Within r2SCAN meta-GGA, recoil-free γ-ray resonance absorption by antimony-121 in Rh₂KSbAs [#107] is found to have an isomer shift against InSb (Sb) of 0.27 mm/s, a quadrupole coupling (Sb) of 5.21 mm/s, a field gradient Vzz (Sb) of -11.9 ×10²¹ V/m² and a field gradient's asymmetry (Sb) of 0.00.